{"formula": "Ba2RuF8", "sg": "C2/m", "case": "(20-1) surface, ending in F over F and Ba", "xc": "r2SCAN", "moment within spheres of topmost atoms (Ru) [μB]": 1.10}
{"formula": "Ba₄CoNbO₈(111) surface", "sg": "Cmmm", "case": "O-terminated, with 2 Ba beneath", "xc": "r2SCAN+U", "moment within spheres of topmost atoms (Co) [μB]": 2.80}
{"formula": "YCrO4", "sg": "I41/amd", "case": "(101) surface, ending in O over CrO and 2 O", "xc": "r2SCAN", "moment within spheres of topmost atoms (Cr) [μB]": 0.03}
{"formula": "Ruddlesden-Popper Sr₃Fe₂O₆(001) surface", "sg": "I4/mmm", "case": "O-terminated, with Sr beneath", "xc": "r2SCAN+U", "moment within spheres of topmost atoms (Fe) [μB]": 3.69}